Simulation summary

Task: estimate the r2SCAN+rVV10 with HSE06 band edges result for P-3m1 CaZn2P2(0001) on P-6m2 InSe(0001).
Answer: VBO (CaZn₂P₂ relative to InSe) 1.29 eV and CBO (CaZn₂P₂ relative to InSe) 1.68 eV

Task: estimate the r2SCAN+rVV10 result for In₂SbTe (space group P4/mmm).
Answer: K_0 55 GPa

Task: estimate the HSE06 result for the (Sc_{Mg}–Sc_{Mg}) defect complex in MgO.
Answer: E_b (Fermi level at the valence band maximum, positive if bound) -0.49 eV, E_b (Fermi level in the middle of the gap, positive if bound) -0.49 eV, E_b (Fermi level at the conduction band minimum, positive if bound) 0.87 eV and E_b (neutral pair from neutral constituents, positive if bound) 0.87 eV

Task: estimate the GFN1-xTB (tight binding) result for Al₆SbAs₅ (space group R3).
Answer: K_0 66 GPa

Task: estimate the r2SCAN result for SrGe₂F₁₁ (space group Ima2).
Answer: shortest Ge–F distance 1.72 Å and shortest Sr–F distance 2.48 Å

Task: estimate the r2SCAN result for Mg₂Co₅NiB₂ (space group P4/mbm).
Answer: Co-3d N(E_F) per eV per Co atom 0.65, Ni-3d N(E_F) per eV per Ni atom 1.23 and B-2p N(E_F) per eV per B atom 0.18

Q: What does r2SCAN+rVV10 with HSE06 band edges give for Te on Al's site in GaAlTe3 (space group Cc) (remark: further charges may be stable)?
A: The number of singly occupied orbitals in the +1 charge state is 0.00, the number of singly occupied orbitals in the 0 charge state is 1, the number of singly occupied orbitals in the -1 charge state is 0.00 and the number of singly occupied orbitals in the -3 charge state is 0.00.

Task: estimate the r2SCAN result for GdB₃O₆ (space group P2₁/c).
Answer: net magnetization 0.00 μB/atom

Task: estimate the r2SCAN+rVV10 result for TiCuBi (space group Pmma).
Answer: unscreened plasma energy of the conduction electrons 3.79 eV, smallest eigenvalue of the unscreened plasma frequency tensor 1.06 eV, energy of the lowest plasmon mode 14.92 eV, total solar absorptance of an opaque surface 46 %, visible light transmission (VLT) through a 10 nm film 24 % and hyperbolic window width 0.20 eV

Q: What does r2SCAN+rVV10 give for TlPbIn₂Br₆ (space group R3)?
A: The net magnetization is 0.00 μB/atom.

Q: What does r2SCAN shifted to the HSE06 gap give for Na5BrCl4 (space group R-3m)?
A: The direct absorption onset at α = 1 μm⁻¹ is 5.79 eV, the calculated absorption onset relative to the band gap is 0.26 eV, the direct absorption onset at α = 10 μm⁻¹ is 6.92 eV, the direct-transition absorption coefficient α(589 nm) is 0.00 per μm and the ideal solar conversion efficiency of a 0.5 micron thick PV cell without phonon-assisted absorption is 0.0 %.

Q: What does HSE06 give for LiVCl₄ (space group P1̄)?
A: The magnitude of the largest V magnetic moment within atomic spheres is 1.73 Bohr magnetons.

Q: What does r2SCAN with HSE06 band edges give for the point defect N_{O} in MoO₃ (space group P6₃/m) (Wyckoff site 6h, x = 0.5, y = 0.42, z = 0.25)?
A: The number of singly occupied orbitals in the +3 charge state is 0.00, the number of singly occupied orbitals in the +2 charge state is 1, the number of singly occupied orbitals in the +1 charge state is 0.00 and the number of singly occupied orbitals in the -1 charge state is 0.00.

Q: What does r2SCAN+rVV10 give for NpPuTe₆ (space group Amm2)?
A: The magnitude of the Np spin magnetic moment with spin-orbit coupling is 3.65 Bohr magnetons, the magnitude of the Pu spin magnetic moment with spin-orbit coupling is 4.76 Bohr magnetons and the net spin moment μ_S from a spin-orbit calculation is 8.42 μB per formula unit.

Q: What does r2SCAN give for the (0001) surface of Ti₂AlN (space group R3m) (top layer Ti, then N)?
A: The vacuum work function is 4.78 eV.

Task: estimate the r2SCAN+rVV10 result for a rhombohedral Al₂O₃ (011̄2)/ZnF₂ (100) stack.
Answer: work of separation 2.09 J/m^2, shortest interatomic distance across the interface 1.73 Å and interface dipole potential -1.16 eV

Q: What does r2SCAN give for Pd4Cu3Au2 (space group C2/m)?
A: The volume per atom is 14.4 Å³ per atom.

Q: What does r2SCAN+rVV10 give for P4/nmm LaCuOS(101) on R-3c Al2O3(0001)?
A: The work of separation is 1.66 J/m^2, the shortest interatomic distance across the interface is 1.76 Å and the interface dipole potential is -0.57 eV.

Task: estimate the r2SCAN+rVV10 shifted to the HSE06 gap result for C₉H₁₄N₄NiS₄ (space group P1̄).
Answer: direct absorption onset at α = 1 μm⁻¹ 3.40 eV, calculated absorption onset relative to the band gap 0.12 eV, direct absorption onset at α = 10 μm⁻¹ 3.90 eV, direct-transition absorption coefficient α(589 nm) 0.00 per μm and ideal solar conversion efficiency of a 0.5 micron thick PV cell without phonon-assisted absorption 1.4 %

Task: estimate the r2SCAN result for PuZrAs₂ (space group R3̄m).
Answer: reflectivity (450 nm) 40 %, reflectivity (550 nm) 40 %, reflectivity (633 nm) 42 % and reflectivity (650 nm) 44 %

Q: What does r2SCAN+rVV10 with HSE06 band edges give for the point defect Zn_{Si} in stannite-type Cu₂ZnSiTe₄ (at the allowed chemical potentials that minimize its formation energy) (remark: further charges may be stable)?
A: The E_form (E_F at midgap) is 0.56 eV.

Q: What does r2SCAN+D3(BJ) give for Mo₂ReS₄Se₂ (space group Cm) ((001) biaxial strain, ε = +1.5%) (remark: doubtful: the average over energy may be far from the value at the Fermi level itself, and can even change the other way)?
A: The mean density of states in a window of roughly ±0.2 eV centred on E_F is 0.541 states/eV per atom.

Q: What does HSE06 + spin-orbit coupling give for Ba₂InSbSe₅ (space group Cmc2₁)?
A: The intrinsic σ/τ at 900 K is 0.00086 ×10¹⁸ per Ω m s.

Task: estimate the r2SCAN result for Zr₂Pt₄AlSi₃ (space group P4̄m2).
Answer: absorptive part of the interband relative permittivity at 0.5 eV 45, absorptive part of the interband relative permittivity at 0.75 eV 34, absorptive part of the interband relative permittivity at 1 eV 27, absorptive part of the interband relative permittivity at 1.25 eV 25, absorptive part of the interband relative permittivity at 1.5 eV 23 and absorptive part of the interband relative permittivity at 2 eV 20

Q: What does r2SCAN give for Mg₈Ir₂Pd (space group Immm)?
A: The average Bader volume of Mg is 6.7 Å³, the average Bader volume of Ir is 48.6 Å³ and the average Bader volume of Pd is 45.3 Å³.

Q: What does r2SCAN give for Gd3NbO7 (space group P-1)?
A: The average phonon frequency of the Gd atoms is 134 cm^-1, the average phonon frequency of the Nb atoms is 240 cm^-1 and the average phonon frequency of the O atoms is 403 cm^-1.

Q: What does r2SCAN give for La₃Co (space group P6₃/mcm)?
A: The electron count per formula unit in the interstitial region is 0.15.

Task: estimate the r2SCAN + spin-orbit coupling result for ZnInGaTeSe₃ (space group P1).
Answer: split-off energy Δ_so 0.51 eV, VB spin splitting 0.00 meV, valence-band spin-splitting coefficient α 0.12 eV Å, magnitude of the conduction-band spin splitting 2 meV and spin-splitting coefficient α_CB 0.25 eV Å

Q: What does r2SCAN+U give for Ba2Ni3O8 (space group C2/m) (at 600 K)?
A: The phononic part of the thermal conductivity is 4.5 W/m·K, the lattice thermal conductivity κ_pure of isotopically pure material is 4.5 W/m·K, the κ_ph with boundary scattering for 100 nm grains is 3.5 W/m·K, the lattice thermal diffusivity is 1.5 mm²/s, the isochoric heat capacity per unit volume is 2.93 MJ/(m³ K) and the anharmonic phonon line width in % of frequency (heat-capacity-weighted average) is 2.1.

Q: What does r2SCAN shifted to the HSE06 gap + spin-orbit coupling give for HgBeTe₂ (space group I4̄2d)?
A: The refractive index n (λ → ∞) is 3.00, the high-frequency dielectric constant ε_∞ is 9.00, the n(589 nm) is 3.57, the birefringence in the long-wavelength limit is 0.166, the Δn(589 nm) is 0.259 and the direct absorption onset at α = 1 μm⁻¹ is 1.82 eV.

Task: estimate the r2SCAN+U result for a neutral V vacancy in V2O3 (space group C2/c) (V-rich).
Answer: change in net magnetisation 1 Bohr magnetons

Task: estimate the PBEsol result for SnSi₃O₈ (space group Immm).
Answer: K_0 256 GPa